Computed values

CsRbTeSe in P3m1
functional: r2SCAN meta-GGA
calculated direct gap E_g,dir: 1.330 eV

CuCoMnO4 in C222_1
functional: r2SCAN+U
oxygen 2p occupation number per atom: 5.1
band center ε_2p − E_VBM of occupied O states: -3.75 eV

As2O5 in P41212, F on O's site, site 4a at 0.44 0.44 0, in equilibrium with the phases into which the crystal would decompose
functional: r2SCAN with HSE06 band edges
remark: further charges may be stable
ΔH_f (E_F = E_VBM + E_g/2): -0.17 eV

chalcopyrite CdSnP2, antisite phosphorus on the cadmium sublattice (P_{Cd})
functional: r2SCAN+rVV10 with HSE06 band edges
(1-/0) thermodynamic transition level above the valence band edge: 1.15 eV
(1-/0) thermodynamic transition level below the conduction band edge: 0.05 eV

Y0.44Hf0.36Al0.2Ox glass
functional: r2SCAN with HSE06's shift
remark: a learned potential made the glass
calculated Tauc gap: 5.51 eV
n(633 nm): 1.966

SrCaAsBr in R3m
functional: r2SCAN+rVV10 shifted to the HSE06 gap
refractive index perpendicular to the c axis at 589 nm: 2.78
refractive index along the c axis at 589 nm: 2.59

Ba4Au2AsP in P2/m, at 300 K
functional: r2SCAN+rVV10
median MFP of heat-carrying phonons: 11 nm
median group velocity v_g of the heat carriers: 1.3 km/s
median relaxation time of heat-carrying phonons: 7.7 ps

Ca3Ag2InAl6 in R-3m
functional: r2SCAN meta-GGA
electric field gradient (EFG) V_zz at silver nuclei: -4.74 ×10²¹ V/m²
η_Q(Ag): 0.00
electric field gradient (EFG) V_zz at indium nuclei: 2.83 ×10²¹ V/m²
η_Q(In): 0.00
magnitude of e²qQ/h at the In site: 52.7 MHz
highest In NQR frequency: 8.79 MHz

CaAl2Si2O8 in P-3
functional: r2SCAN meta-GGA
⟨ε_∞⟩: 2.528
long-wavelength index of refraction (isotropic average): 1.590
n_e − n_o: 0.006
measured: CaAl2Si2O8 (anorthite, P-1): refractive index = 1.585 (average index), size of the birefringence = 0.013 (at 589 nm, approximate value)

SrFe2(PO4)2 in P2_1/c
functional: r2SCAN+U
largest spin magnetic moment in an atom-centered sphere: 3.43 μB
avg. spin splitting (VBM − 1 eV to VBM): 0.002 eV
average spin splitting in the lowest 1 eV of unoccupied states: 0.005 eV
ΔE (lowest non-altermagnetic order minus lowest altermagnetic order): 0.3 meV per magnetic atom

Li2SrPuCl8 in P-1
functional: r2SCAN+U
calculated energy gap: 1.39 eV

CaBi2Se4 in R-3m
functional: r2SCAN+rVV10
mean Bader basin volume V_Bader of Ca: 13.8 Å^3
mean Bader basin volume V_Bader of Bi: 24.2 Å^3
mean Bader basin volume V_Bader of Se: 34.0 Å^3